DFT results

| Crystal | Theory | Shortest distance across [Å] |
|---|---|---|
| SiC (100) (F-43m)/tetragonal InGaAs2 (100) [zincblende (110)] interface | r2SCAN+rVV10 | 1.83 |